Simulation summary

With r2SCAN+rVV10, we obtain for melt-quenched amorphous Si19C50H31 (at.%, ρ = 1.668 g/cm³) (remark: a learned potential made the glass) a Cahill-Pohl minimum thermal conductivity at 300 K of 1.3 W/(m K), a Cahill-Pohl minimum thermal conductivity at high temperature of 1.6 W/(m K), a longitudinal speed of sound of 6.85 km/s and a transverse speed of sound of 4.04 km/s. With r2SCAN+rVV10, we obtain for melt-quenched amorphous (Ta2O5)0.887(HfO2)0.113 (remark: a learned potential made the glass) a Cahill-Pohl minimum thermal conductivity at 300 K of 0.76 W/(m K), a Cahill-Pohl minimum thermal conductivity at high temperature of 0.82 W/(m K), a longitudinal speed of sound of 4.00 km/s and a transverse speed of sound of 2.24 km/s. Calculations on melt-quenched amorphous Si0.55Y0.36Ca0.09O0.643N0.725 with r2SCAN+rVV10 (remark: a learned potential made the glass) yield a Cahill-Pohl minimum thermal conductivity at 300 K of 1.2 W/(m K), a Cahill-Pohl minimum thermal conductivity at high temperature of 1.4 W/(m K), a longitudinal speed of sound of 6.68 km/s and a transverse speed of sound of 3.62 km/s. With r2SCAN+rVV10, we obtain for melt-quenched amorphous (Al2O3)0.62(Lu2O3)0.38 (remark: a learned potential made the glass) a Cahill-Pohl minimum thermal conductivity at 300 K of 1.0 W/(m K), a Cahill-Pohl minimum thermal conductivity at high temperature of 1.2 W/(m K), a longitudinal speed of sound of 5.33 km/s and a transverse speed of sound of 2.85 km/s. Calculations on melt-quenched amorphous (Ta2O5)0.85(Al2O3)0.15 with r2SCAN+rVV10 (remark: a learned potential made the glass) yield a Cahill-Pohl minimum thermal conductivity at 300 K of 0.76 W/(m K), a Cahill-Pohl minimum thermal conductivity at high temperature of 0.82 W/(m K), a longitudinal speed of sound of 4.04 km/s and a transverse speed of sound of 2.20 km/s. Calculations on amorphous C38H31Si31 at 2.325 g/cm³ with r2SCAN+rVV10 (remark: a learned potential made the glass) yield a Cahill-Pohl minimum thermal conductivity at 300 K of 1.7 W/(m K), a Cahill-Pohl minimum thermal conductivity at high temperature of 2.6 W/(m K), a longitudinal speed of sound of 9.45 km/s and a transverse speed of sound of 5.84 km/s. With r2SCAN+rVV10, we obtain for melt-quenched amorphous (SiO2)0.59(MgO)0.317(La2O3)0.06(K2O)0.033 (remark: a learned potential made the glass) a Cahill-Pohl minimum thermal conductivity at 300 K of 1.0 W/(m K), a Cahill-Pohl minimum thermal conductivity at high temperature of 1.1 W/(m K), a longitudinal speed of sound of 5.54 km/s and a transverse speed of sound of 3.08 km/s. With r2SCAN+rVV10, we obtain for melt-quenched amorphous Si31C35N16H18 (at.%, ρ = 2.638 g/cm³) (remark: a learned potential made the glass) a Cahill-Pohl minimum thermal conductivity at 300 K of 1.7 W/(m K), a Cahill-Pohl minimum thermal conductivity at high temperature of 2.6 W/(m K), a longitudinal speed of sound of 9.95 km/s and a transverse speed of sound of 5.76 km/s.